DFT results

When Al₂Au₈V (Cm) is calculated with r2SCAN, the mean Bader basin volume V_Bader of V is 11.3 Å3, the mean Bader basin volume V_Bader of Au is 20.9 Å3 and the mean Bader basin volume V_Bader of Al is 6.2 Å3.
We ran r2SCAN on La8InGa2 (C2/m) and found that its mean Bader basin volume V_Bader of La is 30.8 Å3, its mean Bader basin volume V_Bader of In is 42.5 Å3 and its mean Bader basin volume V_Bader of Ga is 34.3 Å3.
When HfInIr (P6̄2m) is calculated with r2SCAN, the mean Bader basin volume V_Bader of Hf is 13.8 Å3, the mean Bader basin volume V_Bader of Ir is 24.0 Å3 and the mean Bader basin volume V_Bader of In is 17.7 Å3.
When InMo₆Te₆ (C2/m) is calculated with r²SCAN+rVV10, the mean Bader basin volume V_Bader of In is 28.0 Å3, the mean Bader basin volume V_Bader of Mo is 15.3 Å3 and the mean Bader basin volume V_Bader of Te is 37.7 Å3.
When BaF₅Ga (P2₁2₁2₁) is calculated with r2SCAN, the mean Bader basin volume V_Bader of Ba is 23.1 Å3, the mean Bader basin volume V_Bader of Ga is 6.4 Å3 and the mean Bader basin volume V_Bader of F is 13.6 Å3.
We ran r²SCAN+rVV10 on Br₂FrRb (R3̄m) and found that its mean Bader basin volume V_Bader of Fr is 45.8 Å3, its mean Bader basin volume V_Bader of Rb is 30.1 Å3 and its mean Bader basin volume V_Bader of Br is 48.6 Å3.
We ran r2SCAN on cubic perovskite RbHgF3 (Pm-3m) and found that its mean Bader basin volume V_Bader of Rb is 27.4 Å3, its mean Bader basin volume V_Bader of Hg is 17.5 Å3 and its mean Bader basin volume V_Bader of F is 16.2 Å3.
We ran r2SCAN on CuGaAl2 (P4/mmm) and found that its mean Bader basin volume V_Bader of Cu is 17.4 Å3, its mean Bader basin volume V_Bader of Ga is 18.5 Å3 and its mean Bader basin volume V_Bader of Al is 11.8 Å3.
We ran r2SCAN on Mg₂Ni₉Zr (R3̄m) and found that its mean Bader basin volume V_Bader of Mg is 5.6 Å3, its mean Bader basin volume V_Bader of Zr is 13.7 Å3 and its mean Bader basin volume V_Bader of Ni is 14.0 Å3.
When Ca2Pd3AuSi4 (P-4m2) is calculated with r2SCAN, the mean Bader basin volume V_Bader of Ca is 13.2 Å3, the mean Bader basin volume V_Bader of Pd is 20.2 Å3, the mean Bader basin volume V_Bader of Au is 23.1 Å3 and the mean Bader basin volume V_Bader of Si is 16.8 Å3.
We ran r2SCAN on BaGeNi (C2/m) and found that its mean Bader basin volume V_Bader of Ba is 28.9 Å3, its mean Bader basin volume V_Bader of Ni is 17.9 Å3 and its mean Bader basin volume V_Bader of Ge is 29.1 Å3.
We ran r²SCAN+rVV10 on CdLuRbTe₃ (Cmcm) and found that its mean Bader basin volume V_Bader of Rb is 29.3 Å3, its mean Bader basin volume V_Bader of Lu is 16.1 Å3, its mean Bader basin volume V_Bader of Cd is 21.7 Å3 and its mean Bader basin volume V_Bader of Te is 46.3 Å3.
When BH₅LiN (Pbca) is calculated with r²SCAN+rVV10, the mean Bader basin volume V_Bader of Li is 3.5 Å3, the mean Bader basin volume V_Bader of B is 2.9 Å3, the mean Bader basin volume V_Bader of N is 15.9 Å3 and the mean Bader basin volume V_Bader of H is 7.2 Å3.
When ordered RaTe₀.₅S₀.₅ (R3̄m) is calculated with r²SCAN+rVV10, the mean Bader basin volume V_Bader of Ra is 33.7 Å3, the mean Bader basin volume V_Bader of Te is 55.4 Å3 and the mean Bader basin volume V_Bader of S is 40.9 Å3.
When ordered Hf₀.₅Zr₀.₅O₂ (I4₁md) is calculated with r2SCAN, the mean Bader basin volume V_Bader of Hf is 9.8 Å3, the mean Bader basin volume V_Bader of Zr is 9.8 Å3 and the mean Bader basin volume V_Bader of O is 11.9 Å3.
We ran r²SCAN+rVV10 on Tl2GeTe3 (Pnma) and found that its mean Bader basin volume V_Bader of Tl is 29.9 Å3, its mean Bader basin volume V_Bader of Ge is 19.7 Å3 and its mean Bader basin volume V_Bader of Te is 38.2 Å3.